First-principles data

We ran r²SCAN on BaNiRh2 [R3m] and found that its average Ba Bader charge is 1.26 e, its average Ni Bader charge is -0.18 e and its average Rh Bader charge is -0.54 e.
We ran PBEsol on HfTi<sub>2</sub>CN [No. 44] and found that its volume is 12.5 Å3/atom.
We ran diffusion Monte Carlo on cohesion (with LDA's fixed nodes, against r2SCAN) on Ba2SeO5 [I4mm] and found that its DMC correction to E<sub>coh</sub> is -0.09 eV atom⁻¹.
When Mn<sub>2</sub>TiS<sub>6</sub> (0001) [No. 164] (outermost layer S, subsurface Mn, S and S, from the bulk band edges) is calculated with HSE06, the E<sub>vac</sub> − E<sub>VBM</sub> is 6.02 eV.
When RuCoSi [No. 129] (+3% biaxial strain in the (001) plane) is calculated with PBEsol+DMFT, the largest persistent d-electron local moment in the paramagnet is 0.313 μ_B, the maximum equal-time d-shell moment is 1.514 μ_B and the quasiparticle mass enhancement 1/Z is 1.472.
When Li<sub>9</sub>Al<sub>4</sub>Sn<sub>5</sub> [No. 164] is calculated with r²SCAN, the Im ε<sub>inter</sub> at ħω = 3 eV is 22 and the Im ε<sub>inter</sub> at ħω = 5 eV is 3.9.
We ran r2SCAN shifted to the HSE06 gap on Ba<sub>4</sub>Hf<sub>3</sub>TiO<sub>12</sub> [No. 38] and found that its photon energy hν at the 1 per micron onset of direct absorption is 4.99 eV, its calculated absorption onset relative to the band gap is 0.48 eV, its photon energy hν at the 10 per micron onset of direct absorption is 5.40 eV, its optical absorption coefficient for vertical transitions at a wavelength of 589 nm is 0.00 per μm and its ideal solar cell efficiency for a 0.5 μm thick absorber with direct absorption only is 0.0 %.
We ran r²SCAN on β′-TaRu and found that its bulk modulus K is 270 GPa.
We ran DD-RSH-CAM on LaBr<sub>2</sub>I [No. 166] and found that its calculated band gap is 4.04 eV.
We ran r²SCAN on Na<sub>2</sub>PbO<sub>2</sub> [No. 60] (at 300 K) and found that its third-order force as a percentage of the second-order force for classical thermal displacements is 23, its percent of heat-carrying phonon scattering due to four-phonon processes is 17 and its coherences' conductivity κ<sub>C</sub> as a percentage of total lattice thermal conductivity is 26.
We ran r2SCAN+rVV10 on the (110) surface of Sc5GeTe4 [I4/m] and found that its electron work function is 3.33 eV.
When Sr<sub>6</sub>ZnAl<sub>2</sub> [No. 71] is calculated with r²SCAN, the density of states at the Fermi level is 0.65 per eV per atom.